DFT results

cubic Zn4O(SeO4)3 (F-43c, no. 219) / hybrid DFT (HSE06) / cell volume V: 3798 Å³ / number of atoms in the cell: 160
monoclinic Cu2InGaO4 (C2/m, no. 12) / DFT (PBEsol) / cell volume V: 196.9 Å³ / number of formula units Z: 2
cubic WMn2Ga (Fm-3m, no. 225) / DFT (r2SCAN) / cell volume V (16 atoms): 226.7 Å³
rhombohedral TiSn3O5 (R3, no. 146) / r2SCAN+rVV10 / cell volume V (hexagonal axes): 438.2 Å³ / number of formula units Z: 3 / volume per atom: 16.23 Å³
monoclinic SrSnS2 (Cm, no. 8) / PET-MAD-S 1.6 (machine-learned potential) / cell volume V: 215.0 Å³ / number of atoms in the cell: 8 / volume per atom: 26.87 Å³
monoclinic AgAsSe2 (P2_1/c, no. 14) / DFT (r2SCAN) / cell volume V: 381.4 Å³ / number of formula units Z: 4
CsAgF3 perovskite (I4/mcm) / PET-MAD-S 1.6 (machine-learned potential) (remark: doubtful) / cell volume V: 346.9 Å³ / number of atoms in the cell: 20
cubic Na2MoO4 (Fd-3m, no. 227) / DFT (r2SCAN) / cell volume V (56 atoms): 745.4 Å³ / volume per atom: 13.31 Å³
rhombohedral ScSbO3 (R3m, no. 160) / vdW-DF-C09 / cell volume V (hexagonal axes, Z = 3): 216.4 Å³
Cs3Pb2F11 (I4/mmm) / DFT (PBEsol) / cell volume V (32 atoms): 720.6 Å³
cubic LiMoO2 (F-43m, no. 216) / DFT (r2SCAN) / cell volume V: 579.2 Å³ / number of atoms in the cell: 64
rhombohedral Au5Sn (R32, no. 155) / MACE-MPA-0 (machine-learned potential) / cell volume V (hexagonal axes, 18 atoms): 342.2 Å³
BaO4I2 (Ccce) / vdW-DF-C09 (remark: doubtful: it relaxed to a cell whose proportions differ from the given one's by over 8%) / cell volume V (28 atoms): 558.9 Å³
monoclinic TaTi2SnS8 (P2/m, no. 10) / r2SCAN+D3(BJ) / cell volume V (12 atoms): 242.8 Å³
orthorhombic CoNiB2 (Pmc2_1, no. 26) / DFT (PBEsol) / cell volume V (Z = 2): 61.60 Å³
cubic Ag4Br3I (Pm-3m, no. 221) / DFT (r2SCAN) / cell volume V: 203.0 Å³ / number of atoms in the cell: 8 / volume per atom: 25.38 Å³
rhombohedral NaPSe2 (R-3m, no. 166) / hybrid DFT (HSE06) / cell volume V (hexagonal axes, 12 atoms): 255.6 Å³
cubic K3NbTe4 (I-43m, no. 217) / r2SCAN+rVV10 / cell volume V (Z = 2): 604.3 Å³ / volume per atom: 37.77 Å³
Cd2(C4O4)(OH)2 (Pbca) / r2SCAN+rVV10 / cell volume V (56 atoms): 627.8 Å³ / volume per atom: 11.21 Å³
monoclinic InS (C2/m, no. 12) / BEEF-vdW / cell volume V (Z = 4): 234.0 Å³
cubic MgCd3S4 (P-43m, no. 215) / WC / cell volume V: 195.6 Å³ / number of formula units Z: 1
Zn3TeS2 (Cmc21) / r2SCAN+rVV10 / cell volume V (Z = 4): 527.0 Å³ / volume per atom: 21.96 Å³
monoclinic Cu2MnSnOSe3 (Cm, no. 8) / hybrid DFT (HSE06) / cell volume V: 333.0 Å³ / number of formula units Z: 2
β-HgS (F-43m, no. 216) / DFT (r2SCAN) / cell volume V: 209.4 Å³ / number of atoms in the cell: 8
orthorhombic Ti2MnBe2 (Fdd2, no. 43) / DFT (r2SCAN) / cell volume V (Z = 8): 517.2 Å³
tetragonal Y4ZnAl (P4/mmm, no. 123) / DFT (r2SCAN) / cell volume V: 160.3 Å³ / number of atoms in the cell: 6 / volume per atom: 26.71 Å³
rhombohedral Cd2Zn2S3Se (R3m, no. 160) / DFT (PBEsol) / cell volume V (hexagonal axes): 1089 Å³ / number of formula units Z: 6
TlPb2SbTe4 (Cmmm) / r2SCAN+rVV10 / cell volume V: 539.7 Å³ / number of atoms in the cell: 16
rock-salt CdTe / SevenNet-0 (machine-learned potential) / cell volume V (8 atoms): 231.8 Å³ / volume per atom: 28.97 Å³
tetragonal NpIr2Si2 (P4/nmm, no. 129) / DFT (PBEsol) (remark: not the ground state) / cell volume V: 163.4 Å³ / number of atoms in the cell: 10
tetragonal PrGaSi (I4_1md, no. 109) / DFT (r2SCAN) / cell volume V: 258.1 Å³ / number of atoms in the cell: 12 / volume per atom: 21.51 Å³
tetragonal BiOCl (P4/nmm, no. 129) / rev-vdW-DF2 / cell volume V: 113.2 Å³ / number of atoms in the cell: 6